Crystal, Space group, Theory, Remark, Result
NaCu3TiS4, P-43m, PET-OMat-S (machine-learned potential), -, unit cell volume 179.8 Å³; number of atoms in the cell 9
K10N3I, "P-6m2, hexagonal", PET-OMAD-S (machine-learned potential), -, conventional cell volume 503.9 Å³; number of formula units Z 1; volume per atom 35.99 Å³
ZrSi5N8, I-4, DFT (PBE), -, volume of the conventional unit cell (Z = 2) 300.2 Å³
BiFeSrCaO6, "F-43m, cubic", DFT (PBEsol), not the ground state, cell volume V 524.3 Å³; number of formula units Z 4
Ti2Mo2CN3, P3m1, DFT (PBEsol), -, volume of the unit cell (Z = 1) 78.55 Å³
W3Ru4B3, P63mc, DFT (r2SCAN), -, volume of the unit cell 238.8 Å³; number of formula units Z 2
alpha-Ti, -, CHGNet 0.3.0 (machine-learned potential), -, conventional cell volume (2 atoms) 34.87 Å³; volume per atom 17.44 Å³
HfGeSi2O8, "P2, monoclinic", DFT (PBEsol), -, cell volume 123.7 Å³; number of atoms in the cell 12
magnesium zirconium phosphide (MgZr3P4), "Pm-3m, cubic", DFT (r2SCAN), -, unit cell volume (Z = 1) 149.4 Å³
SnSi4CGe4, "I-4m2, tetragonal", DFT (r2SCAN), -, conventional cell volume 399.2 Å³; number of atoms in the cell 20
AgCuLa2Ca2P4, "Cm, monoclinic", r2SCAN+rVV10, -, unit-cell volume 483.8 Å³; number of formula units Z 2
Al3AsSb2, "P6_3mc, hexagonal", DFT (LDA), -, cell volume V 316.0 Å³; number of atoms in the cell 12
Fe-Pt-Pd compound Fe3PtPd2, "P4/mmm, tetragonal", DFT (PBE), -, unit cell volume 83.35 Å³; number of atoms in the cell 6
Mo4GeC2Sb, "P-6m2, hexagonal", DFT (PBEsol), -, unit-cell volume 110.1 Å³; number of formula units Z 1; volume per atom 13.76 Å³
MgAuP, Pnma, MACE-MPA-0 (machine-learned potential), -, cell volume V 213.7 Å³; number of atoms in the cell 12; volume per atom 17.81 Å³
ZrSi3CGe3, "R3m, rhombohedral", DFT (r2SCAN), -, cell volume V (hexagonal axes) 450.6 Å³; number of formula units Z 3
GeSi9, R3m, DFT (PBEsol), -, "unit cell volume (hexagonal axes, 30 atoms) 609.0 Å³"
Pb2Zn2S3Te, Amm2, SG4, -, volume of the unit cell 429.0 Å³; number of formula units Z 2; volume per atom 26.81 Å³
Ag2CdSnTe3S, Cm, r2SCAN+rVV10, -, unit cell volume 491.0 Å³; number of atoms in the cell 16; volume per atom 30.69 Å³
wurtzite GaN, "P6_3mc, hexagonal", DFT (r2SCAN), -, unit cell volume (Z = 2) 45.76 Å³; volume per atom 11.44 Å³
SrGeO3, "P2_1/c, monoclinic", DFT (r2SCAN), -, unit cell volume (Z = 4) 296.4 Å³; volume per atom 14.82 Å³
Bi3AsS2Se4, Cm, rVV10, -, volume of the conventional unit cell 552.4 Å³; number of atoms in the cell 20; volume per atom 27.62 Å³
PbSnSi4Ge6, "C222, orthorhombic", PET-OMAD-S (machine-learned potential), -, cell volume (24 atoms) 572.5 Å³; volume per atom 23.85 Å³
Nb-Rh compound NbRh7, "Fm-3m, cubic", TM, -, volume of the unit cell (32 atoms) 451.1 Å³